{"formula": "orthorhombic SrLaAgTe2S", "sg": "Cmcm, no. 63", "case": "electron carriers", "xc": "r2SCAN+SOC", "(PF/τ)_max (300 K) [×10¹⁰ W/(m K² s)]": 3.5, "(PF/τ)_max (600 K) [×10¹⁰ W/(m K² s)]": 9.8, "(PF/τ)_max (900 K) [×10¹⁰ W/(m K² s)]": 18}
{"formula": "γ-germanium(II) selenide", "case": "electron carriers", "xc": "HSE06+SOC", "peak τ-scaled power factor σS²/τ at 600 K under the constraint abs(S) ≥ 100 μV K⁻¹ [×10¹⁰ W/(m K² s)]": 52}
{"formula": "tetragonal RbLiZn2O3", "sg": "P42/mnm, no. 136", "case": "electron carriers", "xc": "HSE06+SOC", "(PF/τ)_max (300 K) [×10¹⁰ W/(m K² s)]": 2.4, "(PF/τ)_max (600 K) [×10¹⁰ W/(m K² s)]": 6.6, "(PF/τ)_max (900 K) [×10¹⁰ W/(m K² s)]": 12}
{"formula": "tetragonal Zr2FePdSb2", "sg": "I-42d, no. 122", "case": "electron carriers", "xc": "r2SCAN+SOC", "remark": "The undoped crystal's own electrons and holes change the coefficient by 10 μV/K or more up to 10¹⁸ per cm³ at 600 K and up to 10¹⁹ at 900 K, and the second set's often at heavier doping and lower temperature too. Those values hang on the gap, and on giving electrons and holes the same relaxation time. HSE06 gives these bands a gap of 1.12 eV", "(PF/τ)_max (300 K) [×10¹⁰ W/(m K² s)]": 7.5, "(PF/τ)_max (600 K) [×10¹⁰ W/(m K² s)]": 24, "(PF/τ)_max (900 K) [×10¹⁰ W/(m K² s)]": 45}
{"formula": "monoclinic C6H6AgBF4N4", "sg": "Pc, no. 7", "case": "electron carriers", "xc": "HSE06+SOC", "(PF/τ)_max (300 K) [×10¹⁰ W/(m K² s)]": 12, "(PF/τ)_max (600 K) [×10¹⁰ W/(m K² s)]": 18, "(PF/τ)_max (900 K) [×10¹⁰ W/(m K² s)]": 20}
{"formula": "rhombohedral SrZn(SeO4)2", "sg": "R-3, no. 148", "case": "electron carriers", "xc": "HSE06+SOC", "(PF/τ)_max (300 K) [×10¹⁰ W/(m K² s)]": 2.8, "(PF/τ)_max (600 K) [×10¹⁰ W/(m K² s)]": 7.6, "(PF/τ)_max (900 K) [×10¹⁰ W/(m K² s)]": 14}
{"formula": "YHfSbO6", "sg": "P-31c", "case": "holes", "xc": "HSE06+SOC", "remark": "The holes are so heavy that they may hop rather than move in bands, which the calculation assumes", "(PF/τ)_max (300 K) [×10¹⁰ W/(m K² s)]": 26, "(PF/τ)_max (600 K) [×10¹⁰ W/(m K² s)]": 30, "(PF/τ)_max (900 K) [×10¹⁰ W/(m K² s)]": 29}
{"formula": "pyrite-type palladium dinitride", "case": "p-type carriers", "xc": "r2SCAN+SOC", "remark": "The undoped crystal's own electrons and holes change the coefficient by 10 μV/K or more up to 10²⁰ per cm³ at 300 K, up to 10²¹ at 600 K and up to 10²¹ at 900 K, and the second set's often at heavier doping and lower temperature too. Those values hang on the gap, and on giving electrons and holes the same relaxation time. r2SCAN usually makes a gap too narrow. HSE06 gives these bands a gap of 0.16 eV", "(PF/τ)_max (300 K) [×10¹⁰ W/(m K² s)]": 150, "(PF/τ)_max (600 K) [×10¹⁰ W/(m K² s)]": 290, "(PF/τ)_max (900 K) [×10¹⁰ W/(m K² s)]": 210}
{"formula": "Y2ZnS4 thiospinel", "case": "p-type carriers", "xc": "HSE06+SOC", "(PF/τ)_max (300 K) [×10¹⁰ W/(m K² s)]": 10, "(PF/τ)_max (600 K) [×10¹⁰ W/(m K² s)]": 31, "(PF/τ)_max (900 K) [×10¹⁰ W/(m K² s)]": 50}
{"formula": "orthorhombic MgHf2O5", "sg": "Cmcm, no. 63", "case": "electron carriers", "xc": "HSE06+SOC", "(PF/τ)_max (900 K) [×10¹⁰ W/(m K² s)]": 26}
{"formula": "CaPb2UO6", "sg": "P21/c", "case": "holes", "xc": "r2SCAN+SOC", "(PF/τ)_max (300 K) [×10¹⁰ W/(m K² s)]": 9.9, "(PF/τ)_max (600 K) [×10¹⁰ W/(m K² s)]": 21, "(PF/τ)_max (900 K) [×10¹⁰ W/(m K² s)]": 25}
{"formula": "triclinic C16H14CdN6S4", "sg": "P-1, no. 2", "case": "electron carriers", "xc": "r2SCAN+SOC", "remark": "The electrons are so heavy that they may hop rather than move in bands, which the calculation assumes", "(PF/τ)_max (300 K) [×10¹⁰ W/(m K² s)]": 3.2, "(PF/τ)_max (600 K) [×10¹⁰ W/(m K² s)]": 2.0, "(PF/τ)_max (900 K) [×10¹⁰ W/(m K² s)]": 1.5}
{"formula": "C2H10Li2N2O8S2", "sg": "C2/c", "case": "electrons", "xc": "HSE06+SOC", "(PF/τ)_max (300 K) [×10¹⁰ W/(m K² s)]": 5.2, "(PF/τ)_max (600 K) [×10¹⁰ W/(m K² s)]": 13, "(PF/τ)_max (900 K) [×10¹⁰ W/(m K² s)]": 21}
{"formula": "monoclinic TlAlF4 (thallium tetrafluoroaluminate)", "sg": "C2/c, no. 15", "case": "electron carriers", "xc": "HSE06+SOC", "(PF/τ)_max (300 K) [×10¹⁰ W/(m K² s)]": 15, "(PF/τ)_max (600 K) [×10¹⁰ W/(m K² s)]": 35, "(PF/τ)_max (900 K) [×10¹⁰ W/(m K² s)]": 59}
{"formula": "monoclinic HfTi2Ni2Pd2As4", "sg": "Pm, no. 6", "case": "electron carriers", "xc": "HSE06+SOC", "(PF/τ)_max (300 K) [×10¹⁰ W/(m K² s)]": 3.6, "(PF/τ)_max (600 K) [×10¹⁰ W/(m K² s)]": 8.5, "(PF/τ)_max (900 K) [×10¹⁰ W/(m K² s)]": 7.9}
{"formula": "CuPt-ordered In0.5Ga0.5P", "sg": "R3m, no. 160", "case": "electron carriers", "xc": "r2SCAN+SOC", "(PF/τ)_max (300 K) [×10¹⁰ W/(m K² s)]": 6.4, "(PF/τ)_max (600 K) [×10¹⁰ W/(m K² s)]": 24, "(PF/τ)_max (900 K) [×10¹⁰ W/(m K² s)]": 49}